DFT results

- Ca4NiAg (C2/c): DFT (r2SCAN) net magnetization 0.00 μB per atom
- sodium ytterbium chloride (NaYbCl4) (P2/c): r²SCAN+rVV10 conduction-band effective mass along a 26 m0
- As3 Ge3 K1 (Pnma): r²SCAN+rVV10 Vzz(K) -1.22 ×10²¹ V/m², η of the EFG at K 0.20, K NQCC (absolute value) 1.78 MHz, highest NQR transition frequency for K 0.897 MHz
- thallium dysprosium telluride (TlDyTe2) (R-3m): r²SCAN+rVV10 shortest Dy–Te distance 3.08 angstrom, shortest Tl–Te distance 3.43 angstrom